YSiGe (P-6m2), P-6m2-type order, 100% pairs of dissimilar atoms
functional: HSE06 hybrid DFT
remark: doubtful: it includes the strain energy of another functional's geometry
relative energy vs. P6/mmm ordering: 5.886 meV per atom